Simulation summary

* C2H16N4O18P2U2 (space group P-1, No. 2): HSE computed band gap 4.7 eV
* C12H10Cl2N2O2 (space group P-1, No. 2): HSE computed band gap 4.4 eV
* NbPd7 (space group I4/mmm), (100) surface, 9.8 Å film: HSE computed band gap 0.0 eV
* BiCoLa4Sb (space group Cmcm, No. 63): r2SCAN+rVV10 computed band gap 0.0 eV
* C2H9N4O4P (space group Cc, No. 9): HSE computed band gap 6.5 eV
* NbLi2OF5 (space group C2, No. 5): r²SCAN computed band gap 5.3 eV
* C10H7N3S2 (space group P21/m): HSE computed band gap 3.3 eV
* Al2InPAs2 (space group I-4m2, No. 119), at p = 1 GPa: DSH computed band gap 2.1 eV
* RhLaSi (space group Pnma, No. 62): r²SCAN computed band gap 0.0 eV; vs measured: RhLaSi (cubic, P213): band gap 0 eV (a metal, no gap)
* KH2I (space group P2_1/m, No. 11): HSE06+D3(BJ) computed band gap 5.5 eV
* InGaAl4Sb4As2 (space group Cm): M06 computed band gap 1.4 eV
* Mn2(CO3)3 (space group P1): r2SCAN+U computed band gap 0.9 eV
* TaLiO2 (space group P-6m2, No. 187): MVS computed band gap 0.0 eV
* ordered Mo3Sn0.5Ge0.5 (space group P4/mmm, No. 123): r2SCAN+rVV10+SOC computed band gap 0.0 eV
* Pb5STe2Se2 (space group Imm2, No. 44), ε_[010] = +0.5%, uniaxial: SCAN+rVV10 computed band gap 0.5 eV
* Cu2LuGdGe2 (space group P3m1, No. 156): HSE computed band gap 0.0 eV